Computed values

With r2SCAN+rVV10, we obtain for Cs2RbAlAs2 [Ibam, #72] a density-of-states mass of conduction electrons of 0.22 m_0, an effective density of states in the conduction band at room temperature of 2.5e+18 cm⁻³, a CB1–CB2 separation of 0.53 eV, an effective hole mass of 0.85 m_0, a density of states effective mass of holes of 1.3 m_0 and a Nv at room temperature of 3.8e+19 cm⁻³. With DFT-r2SCAN, we obtain for Zn2ScSbO6 [R3, #146] a K0 of 189 GPa. With DFT-r2SCAN, we obtain for BaCaGa [P4/nmm, #129] an average Bader volume of Ba of 36.2 Å^3, an average Bader volume of Ca of 17.9 Å^3 and an average Bader volume of Ga of 55.9 Å^3. With r2SCAN shifted to the HSE06 gap, we obtain for Na2Ca3Ta2O9 [R32] a direct optical absorption onset E_onset at 1 μm⁻¹ of 5.51 eV, a calculated absorption onset relative to the band gap of 0.27 eV, a direct optical absorption onset E_onset at 10 μm⁻¹ of 5.91 eV, a direct absorption coefficient at 589 nm of 0.00 per μm and a maximum theoretical PV efficiency for a 0.5-micrometer-thick absorber (direct absorption only) of 0.0 %. Calculations on GdTmAg2Te4 [Cmm2, #35] with DFT-HSE06 (remark: 4f levels left out) yield a calculated direct band gap of 1.42 eV. Calculations on Ba3Ca2Si2N6 [C2/c, #15] with DFT-r2SCAN yield a peak center of the strongest Raman line of 122 cm-1, a % of total integrated Raman intensity in the dominant peak of 9, a scattering efficiency of the strongest Raman line of 98 ×10⁻⁹ per cm per sr, a total Raman scattering efficiency of 1100 ×10⁻⁹ per cm per sr and a mean ε∞ of 5.36. With r2SCAN+U, we obtain for MnIrO4 [I41md, #109] a DOS(EF) of 0.31 per eV per atom. Calculations on Nb2FeRuAs2 [Pm, #6] with DFT-r2SCAN yield a Pugh's ratio B/G of 2.30, a longitudinal elastic wave velocity (vl) of 6.12 km s⁻¹, a transverse sound velocity of 3.21 km s⁻¹, a Debye sound velocity vD of 3.59 km s⁻¹, a Debye temperature TD of 422 K and a theoretical minimum κL of 1.1 W/m·K. Calculations on TlNbCl6 [C2/c, #15] with r2SCAN+rVV10 yield a G-modulus of 10 GPa and an elastic modulus (E) of 25 GPa. Calculations on NaTiF4 [Pbcn, #60] (300 K) with r2SCAN+U yield a cutoff frequency for 50% of the phonon heat transport of 63 cm-1 and a cutoff frequency for 90% of the phonon heat transport of 359 cm-1. Calculations on 1T-VTe2 (-4.5% biaxial strain parallel to (0001)) with HSE06+D3(BJ) yield a lowest zone-centre optic mode frequency (negative when imaginary) of 42.28 cm-1. With r2SCAN+U+rVV10, we obtain for Rb3AgMn2Br8 [P-3m1, #164] an average electron effective mass of 0.48 m_0. With DFT-r2SCAN, we obtain for MgAg4Al [Amm2, #38] a G-modulus of 25.7 GPa, an elastic modulus (E) of 70.6 GPa, a Poisson's ratio ν of 0.37, a mass per unit volume of 7.85 g cm⁻³, a bulk modulus B of 93.7 GPa and a universal elastic anisotropy index of 6.0. Calculations on Cs3KMn2Br8 [P-3m1, #164] with r2SCAN+U+rVV10 yield a Weiss temperature of -4.0 K. Calculations on Cl on Se's site in GeAsSe [Pnna] with DFT-HSE06 yield a zero-phonon energy for hole capture at a centre of charge 0 of 1.58 eV, a structural relaxation energy after a defect of charge 0 captures a hole of 0.62 eV, a mean phonon energy ħω for hole capture at q = 0 of 16 meV, a lower bound on the HR factor for hole capture at charge 0 of 39.9, a classical barrier height Eb for nonradiative h⁺ capture at q = 0 of 0.37 eV and a PL band maximum ħω_max for radiative capture of a VBM hole in charge state 0 of 0.96 eV. In the lab, Cu2HgSnSe4 (stannite, I-42m) shows a band gap of 0.17 eV (300 K, direct). Calculations on Cu2HgSnSe4 [Pmn21, #31] with DFT-HSE06 yield a calculated E_gap of 0.34 eV.